crystal, space group, case, theory, remark, result
amorphous Hf56Si30Al14 oxide, -, -, r2SCAN with HSE06's shift, a learned potential made the glass, calculated E_Tauc 5.569 eV; n (λ = 633 nm) 1.854
DyAuIn, P-62m, -, DFT-r2SCAN, -, lightness (L*) 79; CIE a* 0.00; colour coordinate b* 8; C* value in CIELAB color space 8
Sr2ZnAs2, Ibam, at 600 K, r2SCAN+rVV10, -, median heat-carrier MFP 9.9 nm; median velocity of the phonons responsible for heat conduction 2.1 km s⁻¹; median lifetime of heat-carrying phonons 4.0 ps
Cu3AgPb2S4Se2, P1, -, DFT-HSE06, -, calculated band gap Eg 0.00 eV